Computed values

At the HSE06 level, monoclinic MnCaB2O5 in P21/c shows a calculated smallest valence-to-conduction band separation at the same k-point of 4.94 eV.
At the r²SCAN+rVV10 level, tetragonal Zr3Ge(100) deposited on hexagonal CuAlO2(10-10) (remark: this method failed a lab check: work of separation) shows an interfacial work of separation of 2.01 J/m2.
According to r2SCAN, chalcopyrite silver aluminum telluride (at 4 GPa) has a volume change of -6.849 %.
According to r2SCAN, orthorhombic Mn3Cr3B4 in Amm2 has a d(log moment)/d(log volume) of 2.42 and a bulk modulus under hydrostatic loading of 229 GPa.
According to r2SCAN, an interstitial He atom in tetragonal Hf3Si in P42/n has a binding energy Eb of one inserted He atom of -2.27 eV, an effective volume of one added helium atom of 5.1 Å3 and a He-induced change in net cell magnetic moment (one atom added) of 0.00 Bohr magnetons.
According to r2SCAN, the (110) surface of Mg3Ru2 in P4132 (ending in half a plane of Mg over Mg, 2 Mg and 2 Ru) has a directionally averaged tensile surface stress of 1.2 N/m.
At the HSE06+D3 level, orthorhombic Al2BeSeS3 in Pnma shows a calculated energy band gap of 3.2 eV.
At the r2SCAN level, hexagonal ScYGe in P-62m shows a V/N of 23 Å³/atom.